At the r²SCAN+rVV10 level, I6KLi2Y [R3] shows a field gradient Vzz (K) of 0.47 ×10²¹ V/m², a field gradient's asymmetry (K) of 0.00, a quadrupole coupling size (K) of 0.690 MHz, a highest NQR line (K) of 0.345 MHz, a field gradient Vzz (Y) of 0.32 ×10²¹ V/m² and a field gradient's asymmetry (Y) of 0.00.
According to r2SCAN, SrSiF6 [Fm-3m] has a field gradient Vzz (Sr) of 0.00 ×10²¹ V/m², a field gradient Vzz (Si) of 0.00 ×10²¹ V/m², a field gradient Vzz (F) of 12.8 ×10²¹ V/m² and a field gradient's asymmetry (F) of 0.00.
At the r2SCAN level, Ag3F4Li [Pmn21] shows a field gradient Vzz (Li) of 0.039 ×10²¹ V/m², a field gradient's asymmetry (Li) of 0.82, a quadrupole coupling size (Li) of 0.038 MHz and a highest NQR line (Li) of 0.021 MHz.
At the r2SCAN level, Ga3RhRu2 [Cmmm] shows a field gradient Vzz (Ru) of -2.15 ×10²¹ V/m², a field gradient's asymmetry (Ru) of 0.10, a quadrupole coupling size (Ru) of 23.9 MHz, a highest NQR line (Ru) of 7.15 MHz, a field gradient Vzz (Rh) of 4.23 ×10²¹ V/m² and a field gradient's asymmetry (Rh) of 0.24.
According to r²SCAN+rVV10, La3YSe6 [R-3] has a field gradient Vzz (La) of -7.33 ×10²¹ V/m², a field gradient's asymmetry (La) of 0.33, a quadrupole coupling size (La) of 36.5 MHz and a highest NQR line (La) of 7.74 MHz.
At the r2SCAN level, Ba2Ir3PdSb4 [P-4m2] shows a field gradient Vzz (Ba) of -2.31 ×10²¹ V/m², a field gradient's asymmetry (Ba) of 0.73, a quadrupole coupling size (Ba) of 13.2 MHz, a highest NQR line (Ba) of 7.16 MHz, a field gradient Vzz (Pd) of 4.84 ×10²¹ V/m² and a field gradient's asymmetry (Pd) of 0.00.
At the r2SCAN level, LaMg2Al2 [I4/mmm] shows a field gradient Vzz (La) of 7.77 ×10²¹ V/m², a field gradient's asymmetry (La) of 0.00, a quadrupole coupling size (La) of 38.7 MHz, a highest NQR line (La) of 8.29 MHz, a field gradient Vzz (Mg) of -0.80 ×10²¹ V/m² and a field gradient's asymmetry (Mg) of 0.00.
According to r²SCAN+U+rVV10, Cl6MnSrTl2 [R-3] has a field gradient Vzz (Tl) of 4.75 ×10²¹ V/m², a field gradient's asymmetry (Tl) of 0.00, a field gradient Vzz (Sr) of 3.41 ×10²¹ V/m², a field gradient's asymmetry (Sr) of 0.00, a quadrupole coupling size (Sr) of 25.2 MHz and a highest NQR line (Sr) of 4.19 MHz.
According to r2SCAN, Zr3RhPd2Al3 [P-62m] has a field gradient Vzz (Pd) of 14.0 ×10²¹ V/m², a field gradient's asymmetry (Pd) of 0.00, a quadrupole coupling size (Pd) of 224 MHz, a highest NQR line (Pd) of 67.2 MHz, a field gradient Vzz (Al) of -0.10 ×10²¹ V/m² and a field gradient's asymmetry (Al) of 0.80.
At the r2SCAN level, Cu2FeS4Si [Pmn21] shows a field gradient Vzz (Cu) of -1.37 ×10²¹ V/m², a field gradient's asymmetry (Cu) of 0.62, a quadrupole coupling size (Cu) of 7.30 MHz, a highest NQR line (Cu) of 3.87 MHz, a field gradient Vzz (Fe) of -13.2 ×10²¹ V/m² and a field gradient's asymmetry (Fe) of 0.27.
At the r2SCAN level, Sc5Cu2 [C2/c] shows a field gradient Vzz (Cu) of -1.97 ×10²¹ V/m², a field gradient's asymmetry (Cu) of 0.33, a quadrupole coupling size (Cu) of 10.5 MHz and a highest NQR line (Cu) of 5.34 MHz.
At the r2SCAN level, AgGe2MgO6 [C2/c] shows a field gradient Vzz (Ag) of 15.3 ×10²¹ V/m², a field gradient's asymmetry (Ag) of 0.11, a field gradient Vzz (Mg) of -3.44 ×10²¹ V/m², a field gradient's asymmetry (Mg) of 0.07, a quadrupole coupling size (Mg) of 16.6 MHz and a highest NQR line (Mg) of 4.97 MHz.